{"compound": "ZrAu6Al", "space_group": "P4/mmm", "method": "MACE-MPA-0 (machine-learned potential)", "formation enthalpy [eV/atom]": -0.25}
{"compound": "Sc5PtIn4", "space_group": "P4/mmm", "method": "r²SCAN", "n(In 5p) per atom summed over filled states": 2.5, "DOS-weighted average of E − EF over occupied In 5p states [eV]": -2.54}
{"compound": "rutile SnO2", "space_group": "P42/mnm", "method": "MS-PBEl", "theoretical minimum direct energy gap [eV]": 1.230, "lab value": "band gap 3.54 eV (rutile, 298 K, direct)"}
{"compound": "Nb2VSb", "space_group": "Ama2", "method": "r²SCAN", "density of states at the Fermi energy [per eV per atom]": 0.39}